Computed values

HSE06 gives a pair made of a vacant In site and a Zn atom occupying an In lattice site (Va(In)–Zn(In)) in bixbyite indium oxide (remark: the host may rearrange around Zn_In–v_In(+1); another spin is within 0.1 eV) a net magnetic moment of the defect with charge +1 of 3 μ_B.
HSE06 predicts that Al on Hf's site next to Si on Hf's site in HfZrO4 in Pc (an ordered alloy) has a net magnetic moment of the defect with charge 0 of 1 μ_B and a net magnetic moment of the defect with charge -1 of 0 μ_B.
HSE06 gives N on O's site next to Sc on Zr's site in monoclinic ZrO2 in P21/c (remark: the host may rearrange around N_O–Sc_Zr(+3)) a net magnetic moment of the defect with charge +3 of 1 μ_B.
HSE06 predicts that a pair made of a vacant O site and an Al atom occupying a Zn lattice site (Va(O)–Al(Zn)) in InGaZnO4 (IGZO) in P2/m, No. 10 (modeled as an ordered alloy) has a net magnetic moment of the defect with charge +3 of 0 μ_B and a net magnetic moment of the defect with charge +1 of 0 μ_B.
HSE06 gives a pair made of substitutional Bi and substitutional As (Bi(Ge)–As(Ge)) in germanium-I a net magnetic moment of the defect with charge +2 of 0 μ_B and a net magnetic moment of the defect with charge 0 of 0 μ_B.
HSE06 predicts that Al on Ti's site next to a vacancy of O in anatase TiO2 in I41/amd has a net magnetic moment of the defect with charge +2 of 1 μ_B and a net magnetic moment of the defect with charge +1 of 0 μ_B.
HSE06 predicts that a pair made of a Sn atom occupying a Zn lattice site and a Si atom occupying a Zn lattice site (Sn(Zn)–Si(Zn)) in wurtzite zinc oxide (remark: Si_Zn–Sn_Zn(+4) may not be converged) has a net magnetic moment of the defect with charge +4 of 0 μ_B.
HSE06 gives Hf on Al's site next to Y on Al's site in wurtzite AlN in P63mc a net magnetic moment of the defect with charge +1 of 0 μ_B, a net magnetic moment of the defect with charge 0 of 1 μ_B and a net magnetic moment of the defect with charge -1 of 2 μ_B.
HSE06 predicts that a pair made of a S atom occupying an O lattice site and a N atom occupying an O lattice site (S(O)–N(O)) in m-hafnium oxide (remark: the host may rearrange around N_O–S_O(+3); a level of N_O–S_O may be missing) has a net magnetic moment of the defect with charge +3 of 0 μ_B.
HSE06 predicts that a pair made of a Sr atom occupying a La lattice site and a N atom occupying an O lattice site (Sr(La)–N(O)) in A-lanthanum oxide (remark: the host may rearrange around N_O–Sr_La(+1)) has a net magnetic moment of the defect with charge +1 of 1 μ_B.
HSE06 predicts that a pair made of a vacant Si site and a F atom occupying an O lattice site (Va(Si)–F(O)) in ZrSiO4 (zirconium silicate) in I41/amd, No. 141 (remark: F_O–v_Si can rearrange into a lower defect) has a net magnetic moment of the defect with charge 0 of 1 μ_B and a net magnetic moment of the defect with charge -3 of 0 μ_B.
HSE06 gives a pair made of a N atom occupying an O lattice site and a N atom occupying an O lattice site (N(O)–N(O)) in argutite (germanium dioxide) (remark: the host may rearrange around N_O–N_O(+4)) a net magnetic moment of the defect with charge +4 of 0 μ_B.